Simulation summary

r2SCAN+U run on spinel magnesium chromite(110) slab, on: cation finished: adsorption energy of NH3 on a metal or metalloid ion = -3.15 eV